DFT results

## Ac2AgSbO6 (C2/m)
r2SCAN with spin–orbit coupling results
r2SCAN band gap with spin-orbit coupling: 1.74 eV

## SrLaMgIn (P4mm)
r2SCAN results
nearest-neighbour bond length d(La–In): 3.40 Å
nearest-neighbour bond length d(La–Mg): 3.48 Å
nearest-neighbour bond length d(Sr–In): 3.54 Å